First-principles data

Rh5CuAl4 (P4/mmm)
functional: r²SCAN
elastic stiffness C11: 344 GPa
elastic stiffness C12: 147 GPa
elastic stiffness C13: 150 GPa
elastic stiffness C33: 332 GPa
elastic stiffness C44: 121 GPa
elastic stiffness C66: 124 GPa

LaGaOSe2 (Pca21)
functional: r²SCAN
elastic stiffness C11: 110 GPa
elastic stiffness C12: 38.0 GPa
elastic stiffness C13: 20.1 GPa
elastic stiffness C22: 80.9 GPa
elastic stiffness C23: 36.7 GPa
elastic stiffness C33: 127 GPa

FeGa2O4 (I41/amd)
functional: r2SCAN+U
elastic stiffness C11: 308 GPa
elastic stiffness C12: 99.8 GPa
elastic stiffness C13: 159 GPa
elastic stiffness C33: 272 GPa
elastic stiffness C44: 102 GPa
elastic stiffness C66: 31.0 GPa

MnGa2Se3S (P1)
functional: r²SCAN
elastic stiffness C45: -0.2 GPa
elastic stiffness C46: 0.1 GPa
elastic stiffness C56: 0.7 GPa

orthorhombic Y2Mo3O12 (Pbcn)
functional: r²SCAN
elastic stiffness C44: 25.2 GPa
elastic stiffness C55: 11.0 GPa
elastic stiffness C66: 11.7 GPa

SrCa2LaTe4 (P2/m)
functional: r2SCAN+rVV10
elastic stiffness C44: 38.2 GPa
elastic stiffness C55: 37.2 GPa
elastic stiffness C66: 27.9 GPa
elastic stiffness C15: -14.1 GPa
elastic stiffness C25: 15.0 GPa
elastic stiffness C35: -0.1 GPa

Ca2Mg3Rh2 (C2/m)
functional: r²SCAN
elastic stiffness C11: 78.0 GPa
elastic stiffness C12: 37.0 GPa
elastic stiffness C13: 34.3 GPa
elastic stiffness C22: 85.6 GPa
elastic stiffness C23: 53.1 GPa
elastic stiffness C33: 89.9 GPa

YbCo2Si2 (I4/mmm)
functional: r²SCAN
elastic stiffness C11: 270 GPa
elastic stiffness C12: 91.7 GPa
elastic stiffness C13: 78.8 GPa
elastic stiffness C33: 236 GPa
elastic stiffness C44: 110 GPa
elastic stiffness C66: 127 GPa

Hf2Ti2C3 (C2/m)
functional: r²SCAN
elastic stiffness C11: 368 GPa
elastic stiffness C12: 102 GPa
elastic stiffness C13: 95.1 GPa
elastic stiffness C22: 441 GPa
elastic stiffness C23: 86.7 GPa
elastic stiffness C33: 385 GPa

GeTeSe (C2/m)
functional: r2SCAN+rVV10
remark: elastically unstable
elastic stiffness C44: 1.9 GPa
elastic stiffness C55: 9.6 GPa
elastic stiffness C66: 1.5 GPa
elastic stiffness C15: 1.9 GPa
elastic stiffness C25: 7.1 GPa
elastic stiffness C35: 0.3 GPa

C15H14O3 (Pc)
functional: r2SCAN+rVV10
elastic stiffness C44: 3.1 GPa
elastic stiffness C55: 15.1 GPa
elastic stiffness C66: 1.8 GPa
elastic stiffness C15: 14.6 GPa
elastic stiffness C25: -0.7 GPa
elastic stiffness C35: 2.8 GPa

Y4C2Se (R-3m)
functional: r2SCAN+rVV10
remark: elastically unstable
elastic stiffness C11: 167 GPa
elastic stiffness C12: 51.6 GPa
elastic stiffness C13: 28.2 GPa
elastic stiffness C33: 143 GPa
elastic stiffness C44: -7.6 GPa
elastic stiffness C14: -0.2 GPa

Mg4ZrN4 (P-1)
functional: r²SCAN
elastic stiffness C11: 216 GPa
elastic stiffness C12: 47.6 GPa
elastic stiffness C13: 80.2 GPa
elastic stiffness C22: 230 GPa
elastic stiffness C23: 50.1 GPa
elastic stiffness C33: 227 GPa

Y4MgV3O12 (P-1)
functional: r2SCAN+U
elastic stiffness C11: 299 GPa
elastic stiffness C12: 142 GPa
elastic stiffness C13: 113 GPa
elastic stiffness C22: 317 GPa
elastic stiffness C23: 135 GPa
elastic stiffness C33: 279 GPa

In2Te2S (I41md)
functional: r2SCAN+rVV10
remark: elastically unstable
elastic stiffness C11: 48.1 GPa
elastic stiffness C12: 11.6 GPa
elastic stiffness C13: 5.1 GPa
elastic stiffness C33: 26.3 GPa
elastic stiffness C44: 9.4 GPa
elastic stiffness C66: -7.1 GPa

La2Pd6Cu (C2/m)
functional: r²SCAN
elastic stiffness C44: 19.5 GPa
elastic stiffness C55: 33.3 GPa
elastic stiffness C66: 38.8 GPa
elastic stiffness C15: -3.0 GPa
elastic stiffness C25: -1.4 GPa
elastic stiffness C35: 0.2 GPa

C28H28Br2Cd2N4O10 (P-1)
functional: r2SCAN+rVV10
elastic stiffness C44: 5.8 GPa
elastic stiffness C55: 7.8 GPa
elastic stiffness C66: 11.5 GPa
elastic stiffness C14: -1.6 GPa
elastic stiffness C15: -2.1 GPa
elastic stiffness C16: 3.3 GPa

LiBaCrF6 (P21/c)
functional: r2SCAN+U
elastic stiffness C46: -3.2 GPa

LaYRu2Si4 (Pm)
functional: r²SCAN
elastic stiffness C11: 247 GPa
elastic stiffness C12: 104 GPa
elastic stiffness C13: 73.2 GPa
elastic stiffness C22: 180 GPa
elastic stiffness C23: 87.2 GPa
elastic stiffness C33: 242 GPa

BaZrTeO6 (P-31c)
functional: r²SCAN
elastic stiffness C11: 197 GPa
elastic stiffness C12: 104 GPa
elastic stiffness C13: 49.8 GPa
elastic stiffness C33: 91.6 GPa
elastic stiffness C44: 33.7 GPa
elastic stiffness C15: 14.6 GPa

V4O5(AsO4)2 (P1)
functional: r²SCAN
elastic stiffness C45: 4.9 GPa
elastic stiffness C46: 0.6 GPa
elastic stiffness C56: 2.4 GPa

C12H12F3NO3S (P1)
functional: r2SCAN+rVV10
elastic stiffness C24: 3.1 GPa
elastic stiffness C25: 0.6 GPa
elastic stiffness C26: -1.5 GPa
elastic stiffness C34: -1.5 GPa
elastic stiffness C35: 4.9 GPa
elastic stiffness C36: 1.3 GPa

Ni(PF6)2 (P-1)
functional: r2SCAN+U+rVV10
elastic stiffness C45: 6.9 GPa
elastic stiffness C46: -0.4 GPa
elastic stiffness C56: -3.4 GPa

Ce2MgNi2 (P4/mbm)
functional: r²SCAN
elastic stiffness C11: 97.2 GPa
elastic stiffness C12: 55.7 GPa
elastic stiffness C13: 53.1 GPa
elastic stiffness C33: 91.2 GPa
elastic stiffness C44: 30.7 GPa
elastic stiffness C66: 34.4 GPa